Simulation summary

Within r2SCAN meta-GGA, FeNi8Si2 (#71) is found to have an energy above hull of 56 meV/atom, a cohesive energy of 4.95 eV/atom, a states at Fermi level of 0.53 per eV per atom, an unenhanced Sommerfeld coefficient of 13.8 mJ/(mol K²) and a density of 8.02 g/cm³.
Within r2SCAN meta-GGA, K2N2Rh (#164) is found to have an energy above hull of 0.0 meV/atom, a cohesive energy of 3.50 eV/atom, a states at Fermi level of 0.20 per eV per atom, an unenhanced Sommerfeld coefficient of 2.35 mJ/(mol K²) and a density of 3.07 g/cm³.
Within r2SCAN meta-GGA, As2CuPd8 (#8) is found to have an energy above hull of 48 meV/atom, a cohesive energy of 4.11 eV/atom, a states at Fermi level of 0.44 per eV per atom, an unenhanced Sommerfeld coefficient of 11.6 mJ/(mol K²) and a density of 10.61 g/cm³.
Within r2SCAN+rVV10, AsLa8S4Se3 (#166) is found to have an energy above hull of 5 meV/atom, a cohesive energy of 5.91 eV/atom, a states at Fermi level of 0.49 per eV per atom, an unenhanced Sommerfeld coefficient of 18.4 mJ/(mol K²) and a density of 6.00 g/cm³.
GdSSe2 (#63) was studied in r2SCAN+rVV10, where its energy above hull equals 0.0 meV/atom, its cohesive energy equals 4.66 eV/atom, its states at Fermi level equals 0.16 per eV per atom, its unenhanced Sommerfeld coefficient equals 1.52 mJ/(mol K²) and its density equals 6.49 g/cm³.
Within r2SCAN+rVV10, CaVSb3 (Pbcm) is found to have an energy above hull of 12 meV/atom, a cohesive energy of 3.65 eV/atom, a states at Fermi level of 0.21 per eV per atom, an unenhanced Sommerfeld coefficient of 2.45 mJ/(mol K²), a density of 6.02 g/cm³ and a formation energy with spin-orbit coupling of -0.546 eV/atom.
Within r2SCAN meta-GGA, Al3Cu2Fe (#123) is found to have an energy above hull of 5 meV/atom, a cohesive energy of 4.12 eV/atom, a states at Fermi level of 0.17 per eV per atom, an unenhanced Sommerfeld coefficient of 2.40 mJ/(mol K²) and a density of 5.86 g/cm³.
La5Se4Sn (#87) was studied in r2SCAN+rVV10, where its energy above hull equals 2 meV/atom, its cohesive energy equals 5.56 eV/atom, its states at Fermi level equals 0.47 per eV per atom, its unenhanced Sommerfeld coefficient equals 11.1 mJ/(mol K²), its density equals 6.32 g/cm³ and its formation energy with spin-orbit coupling equals -2.020 eV/atom.
Within r2SCAN meta-GGA, Ir3MgSc2 (#65) is found to have an energy above hull of 0.0 meV/atom, a cohesive energy of 6.09 eV/atom, a states at Fermi level of 0.31 per eV per atom, an unenhanced Sommerfeld coefficient of 4.38 mJ/(mol K²), a density of 12 g/cm³ and a formation energy with spin-orbit coupling of -0.884 eV/atom.
Within r2SCAN meta-GGA, Ga6Rh5Zn (#71) is found to have an energy above hull of 83 meV/atom, a cohesive energy of 4.39 eV/atom, a states at Fermi level of 0.25 per eV per atom, an unenhanced Sommerfeld coefficient of 7.1 mJ/(mol K²) and a density of 9.93 g/cm³.
Within r2SCAN meta-GGA, CuGa3Ti2 (#8) is found to have an energy above hull of 27 meV/atom, a cohesive energy of 4.04 eV/atom, a states at Fermi level of 0.34 per eV per atom, an unenhanced Sommerfeld coefficient of 4.80 mJ/(mol K²) and a density of 6.86 g/cm³.
Na2PuTe4Zr (#10) was studied in r2SCAN+rVV10, where its energy above hull equals 19 meV/atom, its cohesive energy equals 3.97 eV/atom, its states at Fermi level equals 0.45 per eV per atom, its unenhanced Sommerfeld coefficient equals 8.40 mJ/(mol K²), its density equals 6.15 g/cm³ and its formation energy with spin-orbit coupling equals -1.204 eV/atom.
AuBaPZn2 (#107) was studied in r2SCAN meta-GGA, where its energy above hull equals 79 meV/atom, its cohesive energy equals 2.99 eV/atom, its states at Fermi level equals 0.24 per eV per atom, its unenhanced Sommerfeld coefficient equals 2.80 mJ/(mol K²), its density equals 7.72 g/cm³ and its formation energy with spin-orbit coupling equals -0.641 eV/atom.
Within r2SCAN meta-GGA, Nb8W (#139) is found to have an energy above hull of 6 meV/atom, a cohesive energy of 6.61 eV/atom, a states at Fermi level of 1.23 per eV per atom, an unenhanced Sommerfeld coefficient of 26.19 mJ/(mol K²), a density of 9.63 g/cm³ and a formation energy with spin-orbit coupling of -0.003 eV/atom.
Pt4GeSi3 (Pm) was studied in r2SCAN meta-GGA, where its energy above hull equals 11 meV/atom, its cohesive energy equals 5.71 eV/atom, its states at Fermi level equals 0.23 per eV per atom, its unenhanced Sommerfeld coefficient equals 4.32 mJ/(mol K²), its density equals 12.61 g/cm³ and its formation energy with spin-orbit coupling equals -0.603 eV/atom.
CaY5In6 (Immm) was studied in r2SCAN meta-GGA, where its energy above hull equals 15 meV/atom, its cohesive energy equals 3.69 eV/atom, its states at Fermi level equals 0.46 per eV per atom, its unenhanced Sommerfeld coefficient equals 13.1 mJ/(mol K²) and its density equals 6.09 g/cm³.
Within r2SCAN+U, Cr3O5 (#15) is found to have an energy above hull of 11 meV/atom, a states at Fermi level of 0.14 per eV per atom, an unenhanced Sommerfeld coefficient of 2.64 mJ/(mol K²) and a density of 4.96 g/cm³.
Within r2SCAN meta-GGA, Zr3NiRhCuAl3 (P-6) is found to have an energy above hull of 2 meV/atom, a cohesive energy of 5.35 eV/atom, a states at Fermi level of 0.31 per eV per atom, an unenhanced Sommerfeld coefficient of 6.66 mJ/(mol K²) and a density of 6.47 g/cm³.
C3Nb5Sc (#12) was studied in r2SCAN meta-GGA, where its energy above hull equals 72 meV/atom, its cohesive energy equals 7.08 eV/atom, its states at Fermi level equals 0.40 per eV per atom, its unenhanced Sommerfeld coefficient equals 8.37 mJ/(mol K²) and its density equals 6.92 g/cm³.
Sc5Co2As (I4/mcm) was studied in r2SCAN meta-GGA, where its energy above hull equals 64 meV/atom, its cohesive energy equals 4.56 eV/atom, its states at Fermi level equals 0.82 per eV per atom, its unenhanced Sommerfeld coefficient equals 15.44 mJ/(mol K²) and its density equals 4.62 g/cm³.
Within r2SCAN meta-GGA, Ni3Pd4 (#12) is found to have an energy above hull of 50 meV/atom, a cohesive energy of 4.30 eV/atom, a states at Fermi level of 1.01 per eV per atom, an unenhanced Sommerfeld coefficient of 16.59 mJ/(mol K²) and a density of 10.73 g/cm³.
Pd3Si4Y2Zn (#115) was studied in r2SCAN meta-GGA, where its energy above hull equals 50 meV/atom, its cohesive energy equals 4.90 eV/atom, its states at Fermi level equals 0.28 per eV per atom, its unenhanced Sommerfeld coefficient equals 6.7 mJ/(mol K²) and its density equals 6.57 g/cm³.
Au5Pd5Pt2 (#12) was studied in r2SCAN meta-GGA, where its energy above hull equals 41 meV/atom, its cohesive energy equals 4.13 eV/atom, its states at Fermi level equals 0.76 per eV per atom, its unenhanced Sommerfeld coefficient equals 21.6 mJ/(mol K²), its density equals 16.48 g/cm³ and its formation energy with spin-orbit coupling equals -0.064 eV/atom.
Within r2SCAN meta-GGA, CuPdPtTi (#216) is found to have an energy above hull of 82 meV/atom, a cohesive energy of 5.20 eV/atom, a states at Fermi level of 0.58 per eV per atom, an unenhanced Sommerfeld coefficient of 5.52 mJ/(mol K²), a density of 11.97 g/cm³ and a formation energy with spin-orbit coupling of -0.598 eV/atom.
Within r2SCAN meta-GGA, SRO (SrRuO3) (#167) is found to have an energy above hull of 0.0 meV/atom, a cohesive energy of 5.37 eV/atom, a states at Fermi level of 0.23 per eV per atom, an unenhanced Sommerfeld coefficient of 2.65 mJ/(mol K²) and a density of 6.48 g/cm³. Experimentally, SrRuO3 (Pnma) has a Sommerfeld coefficient of 33 mJ/(mol K²). Experimentally, SrRuO3 (orthorhombic perovskite, Pnma) has a density of 6518 kg/m³.
InNa2 (#20) was studied in r2SCAN meta-GGA, where its energy above hull equals 0.0 meV/atom, its cohesive energy equals 1.70 eV/atom, its states at Fermi level equals 0.08 per eV per atom, its unenhanced Sommerfeld coefficient equals 0.54 mJ/(mol K²) and its density equals 3.04 g/cm³.
Within r2SCAN meta-GGA, CeI4Sr (#15) is found to have an energy above hull of 0.0 meV/atom, a cohesive energy of 3.57 eV/atom, a states at Fermi level of 0.70 per eV per atom, an unenhanced Sommerfeld coefficient of 9.90 mJ/(mol K²), a density of 5.07 g/cm³ and a formation energy with spin-orbit coupling of -1.750 eV/atom.
Within r2SCAN meta-GGA, Al5Ni3Y2 (#36) is found to have an energy above hull of 101 meV/atom, a cohesive energy of 4.60 eV/atom, a states at Fermi level of 0.45 per eV per atom, an unenhanced Sommerfeld coefficient of 10.6 mJ/(mol K²) and a density of 4.93 g/cm³.
Ge2Nb8PdSb4 (#121) was studied in r2SCAN meta-GGA, where its energy above hull equals 19 meV/atom, its cohesive energy equals 5.32 eV/atom, its states at Fermi level equals 0.52 per eV per atom, its unenhanced Sommerfeld coefficient equals 18.3 mJ/(mol K²), its density equals 8.82 g/cm³ and its formation energy with spin-orbit coupling equals -0.422 eV/atom.
AgScSbS4 (Imma) was studied in r2SCAN meta-GGA, where its energy above hull equals 23 meV/atom, its cohesive energy equals 3.95 eV/atom, its states at Fermi level equals 0.30 per eV per atom, its unenhanced Sommerfeld coefficient equals 5.04 mJ/(mol K²), its density equals 4.22 g/cm³ and its formation energy with spin-orbit coupling equals -0.907 eV/atom.
CuHfMnZr (#216) was studied in r2SCAN meta-GGA, where its energy above hull equals 151 meV/atom, its cohesive energy equals 4.81 eV/atom, its states at Fermi level equals 0.67 per eV per atom, its unenhanced Sommerfeld coefficient equals 6.32 mJ/(mol K²), its density equals 9.87 g/cm³ and its formation energy with spin-orbit coupling equals -0.021 eV/atom.
Ga4MgY (#71) was studied in r2SCAN meta-GGA, where its energy above hull equals 28 meV/atom, its cohesive energy equals 3.30 eV/atom, its states at Fermi level equals 0.30 per eV per atom, its unenhanced Sommerfeld coefficient equals 4.26 mJ/(mol K²) and its density equals 5.68 g/cm³.